PBEsol predicts that LaRhGe₂(001) (#63) (8.7 Å film) has a specific surface energy of 1.22 J/m^2. r2SCAN predicts that Mn₂NiZn(100) (#225) has a specific surface energy of 1.74 J/m^2. r2SCAN gives the (001) surface of Mn5Co2Al (P4/nmm) a specific surface energy of 1.80 J/m^2. r2SCAN gives the (110) surface of Y4RuPt3 (P4/mmm) (4.8 Å film) a specific surface energy of 1.17 J/m^2. r2SCAN gives pyrochlore cadmium pyroantimonate(211) (remark: may be polar) a specific surface energy of 1.75 J/m^2. r2SCAN predicts that the (110) surface of Ca4YIn5 (P4/mmm) (ending in Ca4YIn5 over Ca4YIn5) has a specific surface energy of 0.74 J/m^2. r2SCAN predicts that Bi₅Ru₂O₁₂(201̄) (#12) has a specific surface energy of 0.45 J/m^2. r2SCAN gives the (101̄) surface plane of zabuyelite (lithium carbonate) a specific surface energy of 0.38 J/m^2. PBEsol predicts that the (113) surface of LiCaZn3Al4 (P4/mmm) has a specific surface energy of 0.97 J/m^2. r2SCAN gives Rb₄Ga₄Ge₁₉(100) (#218) (remark: may be polar) a specific surface energy of 0.81 J/m^2. r2SCAN predicts that Ag₂PbMgS₄(103) (#82) (remark: perhaps lowered by a distortion) has a specific surface energy of 0.40 J/m^2. r2SCAN predicts that ScTi₃C₄(211) (#221) has a specific surface energy of 2.14 J/m^2. r²SCAN+rVV10 predicts that the (10-10) surface of Zr3N2 (R-3c) has a specific surface energy of 2.56 J/m^2. r²SCAN+rVV10 gives cubic mercury telluride(211) a specific surface energy of 0.30 J/m^2. r2SCAN predicts that the (100) surface of PdSe2 (C2/c) (ending in Se over Pd) has a specific surface energy of 0.58 J/m^2. PBEsol gives ScMnCo₄Al₂(112) (#123) a specific surface energy of 2.41 J/m^2. rev-vdW-DF2 gives ScPtSn(112̄0) (#186) (9.0 Å film) (remark: doubtful: it includes the strain energy of another functional's geometry) a specific surface energy of 1.49 J/m^2. r2SCAN gives YScGeO₅(112̄) (#15) (terminated by O over O and O) a specific surface energy of 0.78 J/m^2. HSE06 predicts that the (100) surface of SrLa4Se5 (I4/mmm) (8.5 Å film) (remark: doubtful: it includes the strain energy of another functional's geometry) has a specific surface energy of 0.88 J/m^2. r2SCAN predicts that Sr₂La₂O₅(110) (#64) (remark: may be polar) has a specific surface energy of 1.16 J/m^2. r2SCAN predicts that lithium hexafluorozirconate(0001) (#162) (terminated by a half-occupied layer of Li over 3 F) has a specific surface energy of 0.56 J/m^2. r2SCAN gives the (100) surface of NbOsSi (Pnma) a specific surface energy of 2.59 J/m^2. r2SCAN predicts that Ti₂Cu₃Al(010) (#65) (6.3 Å film) has a specific surface energy of 2.03 J/m^2. r2SCAN gives the (11-1) surface of LiAl16Te8S16 (Cm) (remark: perhaps lowered by a distortion) a specific surface energy of 0.52 J/m^2.